r2SCAN-L run on NiGaP in F4̄3m, No. 216 finished: unit cell volume (12 atoms) = 169.9 Å³, volume per atom = 14.16 Å³
DFT (r2SCAN) run on CrVN₂ in P6₃/mmc, No. 194 finished: conventional cell volume = 69.36 Å³, number of formula units Z = 2